First-principles data

According to r2SCAN, YPd14Au in P4/mmm has an interband ε2 (3 eV) of 10 and an interband ε2 (5 eV) of 5.7.
At the r2SCAN+rVV10 shifted to the HSE06 gap level, Ca5Bi3F in I4/mcm, tetragonal shows a theoretical onset above band gap of 0.38 eV, an onset of direct absorption at 10 per μm of 1.63 eV, a direct absorption at 589 nm of 26 per μm and an efficiency of an ideal solar cell 0.5 μm thick by direct absorption of 9.6 %.
According to r2SCAN+rVV10, TbN(100) with a PtO2(100) overlayer has a work of separation of 1.84 J/m², a shortest distance across of 2.19 Å and an interface dipole of 3.28 eV.
At the r2SCAN+rVV10 with HSE06 band edges level, Se_Te in BiSiTe3 in R-3, rhombohedral (in the growth that favours it most) shows a formation energy with Fermi level at valence band top (charge 0) of 0.08 eV and a formation energy with Fermi level at valence band top (charge -2) of 3.07 eV.
According to r2SCAN+rVV10, Ba2TeSe in R3m, rhombohedral has an energy above hull of 102 meV/atom, a cohesive energy of 4.57 eV/atom, a density of 5.06 g/cm³ and a formation energy with spin-orbit coupling of -2.149 eV/atom.
At the r2SCAN+rVV10 with HSE06 band edges level, Fm-3m Au(100) on P63/mmc CuAlO2(10-10) (remark: this method failed a lab check: a barrier's change between two metals on one substrate) shows an electron barrier of 2.06 eV and a hole barrier of 1.45 eV.
According to LAK, Ag2WO4 in Pnn2, orthorhombic has a formation energy of -1.58 eV per atom. As measured, Ag2WO4 (phase not stated) has a formation enthalpy of -221.2 kcal/mol (298 K).
At the r2SCAN with HSE06 band edges level, the ScIn3/GaP(001) metal-semiconductor junction (remark: this method failed its lab check) shows an electron barrier of 0.85 eV and a hole barrier of 1.38 eV.